Calculated properties

Formula & Symmetry & Method & Colour CIELAB (L*) & Colour CIELAB (a*) & Colour CIELAB (b*) & Colour CIELAB (C*) \\
\hline
GaZn2RhSr & P4/mmm & r²SCAN & 70 & 1 & -6 & 6 \\